Computed values

Sn2Ge3SiN8 (space group R3m, No. 160); PET-OMat-S (machine-learned potential); volume of the conventional unit cell (hexagonal axes, 42 atoms): 465.5 Å³
Li4CaPbTa4O14 (space group Cmmm); GGA-PBEsol; conventional cell volume (Z = 2): 564.7 Å³
Sc4GeTe3 (space group C2/m); r²SCAN; unit cell volume (16 atoms): 391.4 Å³
Cd2GeSe4 (space group Aem2, No. 39); r²SCAN; cell volume: 764.6 Å³; number of atoms in the cell: 28; volume per atom: 27.31 Å³
Ga2Cu4O7 (space group P63/mmc, No. 194); PET-OMat-S (machine-learned potential); unit cell volume: 293.8 Å³; number of formula units Z: 2; volume per atom: 11.30 Å³
Zn2PtSr (space group Cmcm, No. 63); r²SCAN; volume of the unit cell (Z = 4): 345.1 Å³
Zn2Cd4Se5Te (space group P3m1, No. 156); PET-OMat-S (machine-learned potential); unit cell volume: 345.7 Å³; number of formula units Z: 1
Ga6Co6Mg (space group P6/mmm, No. 191); GGA-PBEsol; unit-cell volume: 166.7 Å³; number of formula units Z: 1; volume per atom: 12.82 Å³
Hg2CdSe3 (space group C2, No. 5); PET-OMAD-S+D3(BJ) (machine-learned potential); unit cell volume: 283.4 Å³; number of formula units Z: 2
Zn3Hg2S3Se2 (space group R3m, No. 160); r²SCAN+rVV10+SOC; volume of the conventional unit cell (hexagonal axes, 30 atoms): 682.0 Å³
AlIn2 (space group P-1, No. 2); r²SCAN; conventional cell volume (72 atoms): 1666 Å³; volume per atom: 23.14 Å³
Au4PdCa (space group F-43m, No. 216); DFT-LDA; unit cell volume: 445.6 Å³; number of formula units Z: 4